Calculated properties

We ran DFT-HSE06 on sodium radium phosphide (Na₄RaP₂) [R3̄m] (-1% uniaxial strain along [1-100]) (remark: without LO-TO splitting) and found that its maximum zone-center phonon frequency (no LO-TO splitting) is 247 cm-1. When scandium iridium boride (ScIr₃B₂) [P6/mmm] is calculated with DFT-r2SCAN (remark: has imaginary modes; without LO-TO splitting), the maximum zone-center phonon frequency (no LO-TO splitting) is 690 cm-1. We ran DFT-r2SCAN on CaGa₂O(BO₃)₂ [R32] (remark: has imaginary modes; without LO-TO splitting) and found that its maximum zone-center phonon frequency (no LO-TO splitting) is 1270 cm-1. We ran DFT-HSE06 on LiVCoAl intermetallic [F4̄3m] (remark: without LO-TO splitting) and found that its maximum zone-center phonon frequency (no LO-TO splitting) is 547 cm-1. When Ag₂HgSiSe₄ [I4̄2m] is calculated with r2SCAN+rVV10 (remark: has imaginary modes; without LO-TO splitting), the maximum zone-center phonon frequency (no LO-TO splitting) is 411 cm-1. When Zr₂ZnAl intermetallic [Pmmm] is calculated with GAM (remark: without LO-TO splitting), the maximum zone-center phonon frequency (no LO-TO splitting) is 323 cm-1. We ran SevenNet-l3i5 (machine-learned potential) on platinum hafnium germanide (Pt₂HfGe₂) [I4/mmm] (remark: doubtful: it relaxed to a cell whose proportions differ from the given one's by over 8%; without LO-TO splitting) and found that its maximum zone-center phonon frequency (no LO-TO splitting) is 308 cm-1. We ran DFT-PBEsol on SnGeO₄ [Pmmm] (+1.5% uniaxial strain along [100]) (remark: without LO-TO splitting) and found that its maximum zone-center phonon frequency (no LO-TO splitting) is 828 cm-1. When aluminum scandium gallium nitride (AlSc₂Ga₂N₅) [R3̄m] is calculated with PET-OMAD-S (machine-learned potential) (remark: without LO-TO splitting), the maximum zone-center phonon frequency (no LO-TO splitting) is 719 cm-1. We ran optB88-vdW on HfIn₂Tl intermetallic [I4̄m2] (remark: without LO-TO splitting) and found that its maximum zone-center phonon frequency (no LO-TO splitting) is 139 cm-1. We ran DFT-PBEsol on lutetium indium selenide (LuInSe₂) [Amm2] (remark: without LO-TO splitting) and found that its maximum zone-center phonon frequency (no LO-TO splitting) is 211 cm-1. We ran DFT-r2SCAN on rhombohedral erbium oxide fluoride (remark: without LO-TO splitting) and found that its maximum zone-center phonon frequency (no LO-TO splitting) is 496 cm-1. When indium gallium aluminum antimonide (In₂GaAlSb₄) [Amm2] is calculated with DFT-PBEsol (remark: without LO-TO splitting), the maximum zone-center phonon frequency (no LO-TO splitting) is 298 cm-1. We ran DFT-r2SCAN on Sr2YVO6 [C2/m] (remark: has imaginary modes; without LO-TO splitting) and found that its maximum zone-center phonon frequency (no LO-TO splitting) is 788 cm-1. When Zr3V3N4 [R32] is calculated with DFT-HSE06 (remark: without LO-TO splitting), the maximum zone-center phonon frequency (no LO-TO splitting) is 673 cm-1. We ran DFT-PBEsol on BaMg₂As₂O₈ [R3̄] (at 3 GPa) (remark: without LO-TO splitting) and found that its maximum zone-center phonon frequency (no LO-TO splitting) is 893 cm-1. We ran MACE-MPA-0 (machine-learned potential) on zinc hafnium oxide (ZnHfO₃) [R3̄] (remark: without LO-TO splitting) and found that its maximum zone-center phonon frequency (no LO-TO splitting) is 620 cm-1. We ran HISS on Heusler YAu₂In (remark: without LO-TO splitting) and found that its maximum zone-center phonon frequency (no LO-TO splitting) is 158 cm-1. When FePdTeO6 [P42nm] is calculated with PBEsol+U (remark: without LO-TO splitting), the maximum zone-center phonon frequency (no LO-TO splitting) is 677 cm-1. We ran PET-OMat-S (machine-learned potential) on WNi3In2 [P4/mmm] (remark: without LO-TO splitting) and found that its maximum zone-center phonon frequency (no LO-TO splitting) is 204 cm-1. When hafnium scandium gallium nitride (Hf₆ScGaN) [P3m1] is calculated with DFT-PBEsol (remark: without LO-TO splitting), the maximum zone-center phonon frequency (no LO-TO splitting) is 493 cm-1. We ran DFT-PBEsol on lithium yttrium lutetium phosphide (Li₆YLuP₄) [C2/m] (on the lattice of Li6YLuAs4) (remark: without LO-TO splitting) and found that its maximum zone-center phonon frequency (no LO-TO splitting) is 454 cm-1. When Nb2Ni4Al3Ge3 [I4/mmm] is calculated with MACE-MPA-0 (machine-learned potential) (remark: without LO-TO splitting), the maximum zone-center phonon frequency (no LO-TO splitting) is 304 cm-1. When Li3As [P63/mmc] is calculated with DFT-r2SCAN (remark: without LO-TO splitting), the maximum zone-center phonon frequency (no LO-TO splitting) is 471 cm-1. When RuNi₂Ga₃ intermetallic [P4/mmm] is calculated with DFT-PBEsol (remark: without LO-TO splitting), the maximum zone-center phonon frequency (no LO-TO splitting) is 244 cm-1. When AuAgCl6 [R-3] is calculated with PET-MAD-S 1.6 (machine-learned potential) (remark: without LO-TO splitting), the maximum zone-center phonon frequency (no LO-TO splitting) is 304 cm-1. When strontium iron aluminum oxide (Sr₂FeAl₃O₈) [P2₁] is calculated with r2SCAN+U (remark: without LO-TO splitting), the maximum zone-center phonon frequency (no LO-TO splitting) is 870 cm-1. When magnesium hexafluorostannate [Fm3̄m] is calculated with DFT-PBEsol (remark: without LO-TO splitting), the maximum zone-center phonon frequency (no LO-TO splitting) is 644 cm-1. When lithium copper silicide (LiCu₂Si) [Fm3̄m] is calculated with DFT (LDA) (remark: without LO-TO splitting), the maximum zone-center phonon frequency (no LO-TO splitting) is 460 cm-1. When SrMnSbF [P4/nmm] is calculated with DFT-r2SCAN (remark: without LO-TO splitting), the maximum zone-center phonon frequency (no LO-TO splitting) is 261 cm-1. We ran r2SCAN+rVV10 on orthorhombic cupric telluride (remark: has imaginary modes; without LO-TO splitting) and found that its maximum zone-center phonon frequency (no LO-TO splitting) is 209 cm-1. When Sr₃Sc₂O₅Te [P4/mmm] is calculated with DFT-r2SCAN (remark: has imaginary modes; without LO-TO splitting), the maximum zone-center phonon frequency (no LO-TO splitting) is 749 cm-1.